Computed values

HSE06 gives a strontium–carbon defect pair (Sr_{Hf}–C_{O}) in monoclinic hafnium oxide in #14 (remark: the host may rearrange around C_O–Sr_Hf(+1)) a pair binding energy ((C_{O}–Sr_{Hf})[+1] from C_{O}[+3] + Sr_{Hf}[-2], positive = bound) of 2.09 eV.